When Cu10 In7(001) surface in C2/m, no. 12 is calculated with r2SCAN, the E_vac − E_F is 4.26 eV.
When Se3 Sn1 Zn1 in R-3, no. 148 is calculated with r2SCAN (remark: doubtful), the static ε_r is 13.3.
We ran r2SCAN+rVV10 on Ca2 Pt1 Sb1 in P21/m, no. 11 and found that its N_3d(E_F) of Ca in states/(eV·Ca atom) is 0.35, its N_5d(E_F) of Pt in states/(eV·Pt atom) is 0.31, its N_5s(E_F) of Sb in states/(eV·Sb atom) is 0.032 and its N_5p(E_F) of Sb in states/(eV·Sb atom) is 0.84.
We ran r2SCAN on MgPt4Ge2 in P42/mnm and found that its reflectance at 450 nm is 52 %, its reflectance at 550 nm is 56 %, its reflectance at 633 nm is 55 % and its reflectance at 650 nm is 55 %.
When Ca2Ni4AgAs3 in P-4m2 is calculated with PBEsol, the N(E) within ~0.2 eV of E_F is 0.537 states/eV per atom, the G_H is 35.85 GPa, the polycrystalline Young's modulus (Hill) is 97.32 GPa, the elastic stiffness constant C11 is 170.4 GPa, the elastic stiffness constant C12 is 58.63 GPa and the elastic stiffness constant C13 is 103.5 GPa.
We ran r2SCAN+rVV10 on S6 Sb1 Sc3 in C2/m, no. 12 and found that its theoretical min. direct gap is 2.15 eV.
When half-Heusler zirconium nickel tin is calculated with B3LYP, the ΔH_f is -0.76 eV/atom.
We ran r2SCAN+U on TiVO4 in Cm and found that its VB effective density of states at 300 K is 2.8e+20 per cm³, its E(VB) − E(VB−1) in the spin channel of the valence-band maximum is 1.47 eV and its ΔE to VB top of opposite spin is 1.56 eV.
We ran r2SCAN+rVV10 on Fr1 Pu1 Sc1 Se5 in Cmcm, no. 63 and found that its abs(m_spin) on Pu (SOC) is 3.97 μB.
We ran r2SCAN on B6 Ta3 Ti2 in Cmmm, no. 65 and found that its average Bader charge of Ti is 1.41 e, its average Bader charge of Ta is 1.17 e and its average Bader charge of B is -1.06 e.
When Cl8 Li2 Os1 Pb1 in P-1, no. 2 is calculated with r2SCAN+rVV10, the m_e* (DOS) is 11 m₀, the CB effective density of states at 300 K is 8.8e+20 per cm³, the CB1–CB2 separation within the CBM spin channel is 0.11 eV, the m_h is 2.8 m₀, the valence band DOS mass is 6.4 m₀ and the VB effective density of states at 300 K is 4e+20 per cm³.
When Au10 Ta1 V1 in Imm2, no. 44 is calculated with PBEsol (remark: not the ground state), the volume per atom is 16.7 Å³/atom.
We ran r2SCAN on B3 H4 Na3 O8 in Cc, no. 9 and found that its 46 component of the elastic stiffness tensor in Voigt notation is -2.9 GPa.
When Cd7 Cr22 S40 in C2, no. 5 is calculated with HSE06, the theoretical min. direct gap is 0.81 eV.
We ran r2SCAN+rVV10 on amorphous 50Al2O3–19.5P2O5–30.5SiO2 (mol%) (remark: a learned potential made the glass) and found that its material density is 2.734 g/cm3, its E is 95.466 GPa, its cation coordination number (mean) is 4.280, its average bond distance is 1.708 Å and its ΔE_form is -2.956 eV/atom.
When the (001) surface plane of warwickite-type MgGaO(BO3) (terminated by half a layer of O over Ga, from the bulk band edges) is calculated with HSE06, the surface electron affinity is 3.51 eV.
We ran r2SCAN on AlN in Fm-3m and found that its D_calc is 4.14 g/cm3, its E_compound − E_competing phases is 169 meV atom⁻¹ and its atomisation energy per atom is 5.65 eV/atom. Experimentally, AlN (P63mc) has a density of 3.2 g/cm³ (theoretical density) and a cohesive energy of 267 kcal/mol (four-coordinate structure).
When B4 Ir4 La1 Lu1 N2 in Cmmm, no. 65 is calculated with PBEsol, the volume per atom is 12.3 Å³/atom.
We ran r2SCAN on C9 Zr10 in C2/c, no. 15 and found that its intraband plasma frequency is 2.38 eV, its square root of the mean-square Fermi velocity is 3.67 ×10⁵ m/s, its electrical resistivity times electron MFP is 35.6 ×10⁻¹⁶ Ω m², its plasma frequency along the direction where it is lowest is 2.06 eV, its maximum plasma frequency is 2.76 eV and its ρ × λ (best axis) is 27.5 ×10⁻¹⁶ Ω m².
We ran revPBE on MgCr2O4 (magnesium chromite) in Cmcm, no. 63 and found that its aggregate shear modulus is 86.5 GPa, its isotropic modulus of elasticity E is 222 GPa, its isotropic Poisson's ratio is 0.284, its elastic stiffness constant C11 is 318 GPa, its elastic stiffness constant C12 is 108 GPa and its elastic stiffness constant C13 is 67.5 GPa.
We ran r2SCAN on Ba2 Pd1(0001) surface in P-3m1, no. 164 and found that its surface energy is 0.22 J m-2.
We ran PBEsol+DMFT at 600 K with a fixed double counting on VCoPd5Te2 in I4mm (double counting: fixed, bands: pbesol, kelvin: 600) and found that its magnetic-ion character at the poorer band edge in DMFT, set to 0 if gapless or if a wide band determines the gap is 0.00 %.
We ran r2SCAN on F1 K2 S2 V1 in P-3m1, no. 164 and found that its magnetization is 0.19 T.
When amorphous 87Al2O3-13La2O3 (mol%) is calculated with r2SCAN+rVV10 (remark: a learned potential made the glass; this method failed its lab check; its conductivities tend to be low), the AF thermal conductivity at 600 K is 1.47 W/m·K.